tetragonal NbAs(001) grown on α2-Ti$_3$Al(10$\bar{1}$0) by r²SCAN+rVV10 => shortest interatomic distance across the interface 2.44 Å, ΔΦ (NbAs relative to Ti$_3$Al) 0.723 eV